Calculated properties

Compound	Symmetry	Theory	Result
Mg2Ni3Si Laves phase	-	DFT (PBEsol)	volume of the conventional unit cell (hexagonal axes) 231.7 Å³; number of formula units Z 3; volume per atom 12.87 Å³
NaHfTe2	P-3m1	r2SCAN+rVV10	volume of the conventional unit cell (Z = 1) 108.9 Å³